Simulation summary

compound, symmetry, method, result
Sc2S3, R-3, r²SCAN, dimensionless Fröhlich hole–phonon coupling constant 1.27; E_b (hole polaron) 61 meV; hole polaron effective mass 0.83 m_0; effective LO phonon energy ħω_LO 47 meV
Na6P4O10·4H2O, P-1, r²SCAN, dimensionless Fröhlich hole–phonon coupling constant 10.9; effective LO phonon energy ħω_LO 52 meV
K2PdAs2, Cmcm, r2SCAN+rVV10 and r2SCAN, dimensionless Fröhlich hole–phonon coupling constant 1.92; E_b (hole polaron) 34 meV; hole polaron effective mass 1.6 m_0; effective LO phonon energy ħω_LO 17 meV
Ca3Mg2Cu2P4, P-3m1, r²SCAN, dimensionless Fröhlich hole–phonon coupling constant 0.566; E_b (hole polaron) 22 meV; effective LO phonon energy ħω_LO 38 meV